Simulation summary

* KCsTe (F4̄3m): PET-OMat-S+D3(BJ) (machine-learned potential) formation energy from the elements -0.99 eV per atom
* zincblende cobalt(II) oxide (F4̄3m): r2SCAN+U formation energy from the elements -1.23 eV per atom; vs experiment: CoO (Fm-3m): formation enthalpy -57.5 kcal/mol (298 K, crystalline)
* ZrTaTi2 (Fm-3m): DFT-LDA formation energy from the elements 0.09 eV per atom
* BeAg₂GeTe₄ (I4̄): r2SCAN+rVV10 formation energy from the elements -0.16 eV per atom